Calculated properties

1. Fd-3m Bi2Ru2O7(110) on P42/mnm GeO2(100): r2SCAN+rVV10 (remark: this method failed a lab check: work of separation) work of separation per unit area 1.04 J m⁻²